[r2SCAN] K2CaCl4 [I4/mmm]: calculated band-gap energy = 5.49 eV
[DD-RSH-CAM] Al₅InP₂As₄ [P3m1]: calculated band-gap energy = 1.46 eV
[HSE06] Mg₃Be₄CdH₁₆ (magnesium beryllium cadmium hydride) [P4̄]: calculated band-gap energy = 5.03 eV
[HSE06] Sc₄Ga₄Ti₇GeNb₄Sb₄O₄₈ [Cm]: calculated band-gap energy = 3.96 eV
[r2SCAN] Sc-Ti-Ag compound ScTiAg [Cmcm]: calculated band-gap energy = 0.00 eV
[r²SCAN+U] Ba2Cu5F14 [C2/c]: calculated band-gap energy = 2.79 eV
[HSE06] Ca₃Zn(SeO₃)₄ [I4₁/a]: calculated band-gap energy = 5.80 eV
[r2SCAN] Al2TaNbO8 [Pnc2], at 12 GPa: calculated band-gap energy = 3.57 eV